SnO in P212121 was studied in r2SCAN+D3(BJ)-ATM, where its volume of the conventional unit cell equals 306.7 Å³, its number of atoms in the cell equals 16 and its volume per atom equals 19.17 Å³.